Simulation summary

When tetragonal Sc5SnTe4 in #87 is calculated with PET-OMat-S (machine-learned potential), the unit cell volume (20 atoms) is 514.7 Å³ and the volume per atom is 25.73 Å³.